First-principles data

crystal, symmetry, system, method, result
FeSi-type PtAl, -, "Mn atom occupying a Pt lattice site (MnPt), substituted fraction x = 1/16", BEEF-vdW, DOS within ~0.4 eV of EF 0.239 states/eV per atom; spin polarization near EF -35.98 %; M_tot per cell 3.767 Bohr magnetons; largest single-site spin moment (m_max) 3.255 Bohr magnetons
Sn4S2Se5Te, P3m1, -, r2SCAN, DOS within ~0.4 eV of EF 0.147 states/eV per atom
Nb3Hf2Ta3C8, P2/m, -, vdW-DF2, DOS within ~0.4 eV of EF 0.318 states/eV per atom
SrNiSi3, "I4mm, #107", -, HSE06, DOS within ~0.4 eV of EF 0.275 states/eV per atom